Simulation summary

According to DFT (r2SCAN), Nb3N2 (R-3c) has a cell volume (hexagonal axes) of 372.9 Å³ and a number of atoms in the cell of 30.
At the DFT (r2SCAN) level, KNi2Ge2 (I4/mmm) shows a cell volume (10 atoms) of 202.3 Å³.
At the DFT (PBEsol) level, SnPb₂STe₂ (Imm2, #44) shows a cell volume (12 atoms) of 359.7 Å³.
According to r²SCAN+rVV10, K₂SnGeCl₆ (R3, #146) has a cell volume (hexagonal axes) of 938.1 Å³, a number of atoms in the cell of 30 and a volume per atom of 31.27 Å³.
At the PET-OMAD-S (machine-learned potential) level, Ge7Sn (Pmn21) shows a cell volume (16 atoms) of 387.3 Å³.
At the r²SCAN+rVV10 level, NiTh₄S₃ (I4/mmm, #139) shows a cell volume of 376.6 Å³ and a number of atoms in the cell of 16.
According to PET-OMat-S (machine-learned potential), Y3InAlN5 (R3m) has a cell volume (hexagonal axes, 30 atoms) of 393.4 Å³.
At the DFT (r2SCAN) level, Ba3Zn2 (P-3m1) shows a cell volume of 202.2 Å³, a number of atoms in the cell of 5 and a volume per atom of 40.43 Å³.
At the hybrid DFT (HSE06) level, AgNiIn₂ (P-6m2, #187) shows a cell volume of 73.96 Å³ and a number of formula units Z of 1.
According to AM05, zinc-blende boron phosphide has a cell volume (8 atoms) of 94.13 Å³.
At the r²SCAN+D3(BJ) level, HfSiSe4 (I41/amd) shows a cell volume of 580.7 Å³ and a number of atoms in the cell of 24.
According to r²SCAN0, Mn3B4 (Immm) has a cell volume (Z = 2) of 136.5 Å³ and a volume per atom of 9.750 Å³.